Simulation summary

## C6H6CuIN2O in #14
r2SCAN+rVV10 results
field gradient Vzz (Cu): -5.17 ×10²¹ V/m²
field gradient's asymmetry (Cu): 0.40
quadrupole coupling size (Cu): 27.5 MHz
highest NQR line (Cu): 14.1 MHz
field gradient Vzz (O): 20.6 ×10²¹ V/m²
field gradient's asymmetry (O): 0.68

## CaPd5Ga7 in #44
r2SCAN results
field gradient Vzz (Ca): -1.04 ×10²¹ V/m²
field gradient's asymmetry (Ca): 0.84
quadrupole coupling size (Ca): 1.03 MHz
highest NQR line (Ca): 0.203 MHz

## C8H24Cl4N2Pb in #36
r2SCAN+rVV10 results
field gradient Vzz (N): 1.59 ×10²¹ V/m²
field gradient's asymmetry (N): 0.42
quadrupole coupling size (N): 0.785 MHz
highest NQR line (N): 0.672 MHz
field gradient Vzz (Pb): -3.82 ×10²¹ V/m²
field gradient's asymmetry (Pb): 0.35

## La2Cu3GaSn4 in #115
r2SCAN results
field gradient Vzz (La): 4.43 ×10²¹ V/m²
field gradient's asymmetry (La): 0.74
quadrupole coupling size (La): 22.1 MHz
highest NQR line (La): 4.45 MHz
field gradient Vzz (Ga): -5.13 ×10²¹ V/m²
field gradient's asymmetry (Ga): 0.00

## Ca3Ni7In2 in R-3m
r2SCAN results
field gradient Vzz (In): -13.0 ×10²¹ V/m²
field gradient's asymmetry (In): 0.00
quadrupole coupling size (In): 242 MHz
highest NQR line (In): 40.3 MHz

## Sc2Ru in #139
r2SCAN results
field gradient Vzz (Sc): 1.09 ×10²¹ V/m²
field gradient's asymmetry (Sc): 0.00
quadrupole coupling size (Sc): 5.78 MHz
highest NQR line (Sc): 1.24 MHz
field gradient Vzz (Ru): 4.96 ×10²¹ V/m²
field gradient's asymmetry (Ru): 0.00

## CaGaGe in #44
r2SCAN results
field gradient Vzz (Ga): 1.99 ×10²¹ V/m²
field gradient's asymmetry (Ga): 0.03
quadrupole coupling size (Ga): 8.22 MHz
highest NQR line (Ga): 4.11 MHz
field gradient Vzz (Ge): -6.06 ×10²¹ V/m²
field gradient's asymmetry (Ge): 0.18

## Y3NiPt2Sn3 in #189
r2SCAN results
field gradient Vzz (Sn): 8.49 ×10²¹ V/m²
field gradient's asymmetry (Sn): 0.15

## Ti3Rh in #223
r2SCAN results
field gradient Vzz (Ti): 5.55 ×10²¹ V/m²
field gradient's asymmetry (Ti): 0.03
quadrupole coupling size (Ti): 33.1 MHz
highest NQR line (Ti): 7.10 MHz
field gradient Vzz (Rh): -0.38 ×10²¹ V/m²
field gradient's asymmetry (Rh): 0.60

## BaRuIrSi2 in #119
r2SCAN results
field gradient Vzz (Ba): -15.6 ×10²¹ V/m²
field gradient's asymmetry (Ba): 0.00
quadrupole coupling size (Ba): 88.8 MHz
highest NQR line (Ba): 44.4 MHz
field gradient's asymmetry (Ru): 0.00

## Na4GaCl5 in #12
r2SCAN results
field gradient Vzz (Ga): 0.60 ×10²¹ V/m²
field gradient's asymmetry (Ga): 0.61
quadrupole coupling size (Ga): 2.47 MHz
highest NQR line (Ga): 1.31 MHz

## K2Al2Sb2O7 in #164
r2SCAN results
field gradient Vzz (K): 0.94 ×10²¹ V/m²
field gradient's asymmetry (K): 0.00
quadrupole coupling size (K): 1.37 MHz
highest NQR line (K): 0.685 MHz
field gradient Vzz (Al): -0.57 ×10²¹ V/m²
field gradient's asymmetry (Al): 0.00

## MgCu4Ge2 in R-3m
r2SCAN results
field gradient Vzz (Mg): -0.45 ×10²¹ V/m²
field gradient's asymmetry (Mg): 0.00
quadrupole coupling size (Mg): 2.15 MHz
highest NQR line (Mg): 0.646 MHz
field gradient Vzz (Ge): -1.53 ×10²¹ V/m²
field gradient's asymmetry (Ge): 0.00

## LaNi3Al2 in #191
r2SCAN results
field gradient Vzz (La): 4.25 ×10²¹ V/m²
field gradient's asymmetry (La): 0.00
quadrupole coupling size (La): 21.2 MHz
highest NQR line (La): 4.54 MHz
field gradient Vzz (Al): -2.30 ×10²¹ V/m²
field gradient's asymmetry (Al): 0.00

## Mg3Pd4Pt3P2 in #65
r2SCAN results
field gradient Vzz (P): -4.30 ×10²¹ V/m²
field gradient's asymmetry (P): 0.36

## SrCoGe3 in #107
r2SCAN results
field gradient Vzz (Sr): 1.20 ×10²¹ V/m²
field gradient's asymmetry (Sr): 0.00
quadrupole coupling size (Sr): 8.87 MHz
highest NQR line (Sr): 1.48 MHz
field gradient Vzz (Co): -0.62 ×10²¹ V/m²
field gradient's asymmetry (Co): 0.00